Rb5Tl2In2I9 [P-6m2]
functional: DFT (r2SCAN)
unit-cell volume: 854.8 Å³
number of formula units Z: 1

trigonal SrMnTeO6 [P312, trigonal]
functional: MS-PBEl
unit-cell volume (Z = 1): 125.2 Å³

monoclinic Tb2Fe12P7 [Pm, monoclinic]
functional: DFT (r2SCAN)
unit cell volume (21 atoms): 270.1 Å³

UMoIr6 [P4/mmm]
functional: DFT (r2SCAN)
conventional cell volume: 123.8 Å³
number of formula units Z: 1
volume per atom: 15.48 Å³

orthorhombic KCuMn3Se4 [Cmme, orthorhombic]
functional: DFT (PBE)
conventional cell volume (36 atoms): 932.4 Å³
volume per atom: 25.90 Å³

hexagonal KCuTe [P6_3/mmc, hexagonal]
functional: r2SCAN+rVV10
conventional cell volume: 167.6 Å³
number of formula units Z: 2

cubic MgGe2TeO6 [Fm-3m, cubic]
functional: LAK
cell volume V: 482.2 Å³
number of formula units Z: 4
volume per atom: 12.06 Å³

α-Co [P6_3/mmc, hexagonal]
functional: PET-OMat-S (machine-learned potential)
cell volume V: 21.60 Å³
number of atoms in the cell: 2

Ba2CdTe2F2 [P-4m2]
functional: SevenNet-0 (machine-learned potential)
volume of the conventional unit cell: 205.7 Å³
number of atoms in the cell: 7

GdCoB2 [Pnma]
functional: DFT (r2SCAN)
volume of the unit cell: 187.0 Å³
number of formula units Z: 4

monoclinic Zr6CN5 [C2/m, monoclinic]
functional: DFT (r2SCAN)
cell volume V (24 atoms): 293.8 Å³

rhombohedral NaMgScSe3 [R3m, rhombohedral]
functional: DFT (r2SCAN)
unit cell volume (hexagonal axes, 18 atoms): 431.6 Å³

trigonal ordered Ga0.5Al0.5N [P3m1, trigonal]
functional: hybrid DFT (HSE06)
cell volume: 43.52 Å³
number of atoms in the cell: 4

hexagonal CdSnSSe [P6_3mc, hexagonal]
functional: r2SCAN+rVV10
volume of the conventional unit cell (8 atoms): 233.1 Å³

tetragonal TiPd5Si [P4/mmm, tetragonal]
functional: DFT (PBEsol)
unit cell volume (Z = 1): 102.7 Å³
volume per atom: 14.67 Å³

trigonal Ge5Te2 [P-3m1, trigonal]
functional: r2SCAN+rVV10
volume of the conventional unit cell: 183.5 Å³
number of formula units Z: 1